Computed values

[r2SCAN with HSE06 band edges] CuMg2InS4 (space group I-42m, tetragonal), europium at the indium position (Eu_In): transition level above valence band (0/-1) = 1.58 eV, transition level below conduction band (0/-1) = 0.82 eV
[r2SCAN] Y3Pd2Si3 (space group Cmcm): rms displacement at 298 K (Si, a) = 0.072 Å, rms displacement at 298 K (Si, b) = 0.086 Å, rms displacement at 298 K (Si, c) = 0.084 Å
[r2SCAN] YIr3B2 (space group P6/mmm, hexagonal), (10-11) facet, outermost layer Ir, subsurface B: work function = 4.51 eV
[r2SCAN] AgMg(CO3)2 (space group P-1, triclinic): Neel temperature = 7.3 K, mean field temperature = 14 K, Curie Weiss temperature = 5.6 K, magnon bandwidth = 13 meV, fastest magnon speed = 2.6 km/s, slowest magnon speed = 0.50 km/s
[r2SCAN+rVV10] monoclinic Ga2O3(100)/antiferroelectric PbZrO3(001) interface: work of separation = 1.68 J/m², shortest distance across = 1.96 Å, interface dipole = 1.17 eV
[r2SCAN+rVV10] MgBe2As2 (space group P-3m1, trigonal): magnetic moment = 0.00 μB/atom
[HSE06] LaGe3N5 (space group P2_12_12_1, orthorhombic): calculated least direct gap = 3.96 eV, calculated band gap with spin-orbit coupling = 3.96 eV
[r2SCAN] Ti6CN (space group C2/m): absorption of a small sphere in water (400 to 700 nm) = 15 μm²/μm³, absorption of a small sphere in water (700 to 1350 nm) = 5.2 μm²/μm³